Calculated properties

r2SCAN+D4 predicts that monoclinic BiSbTe₃ [P2/m] has an electron effective mass of 0.12 m0.
r2SCAN+D3 gives AlGdO₃ perovskite [Pnma] (remark: in its own antiferromagnetic order) a magnetization M of 0.00 μB per atom.
r2SCAN with HSE06 band edges predicts that interstitial Pb in PbTeO3 [P41] (in the growth that favours it most) (remark: further charges may be stable) has an E_f(q = +4, E_F = E_VBM) of -3.85 eV, an E_f(q = +3, E_F = E_VBM) of -2.51 eV, an E_f(q = +2, E_F = E_VBM) of -1.69 eV, an E_f(q = +1, E_F = E_VBM) of 1.23 eV, an E_f(q = 0, E_F = E_VBM) of 4.01 eV and an E_f(q = -1, E_F = E_VBM) of 6.92 eV.
r2SCAN+rVV10 gives P42/mnm FeGa3(111) on P63/mmc BN(0001) a separation work of 0.31 J m-2, a shortest distance across the interface of 2.95 angstrom and an interface dipole barrier of 0.50 eV.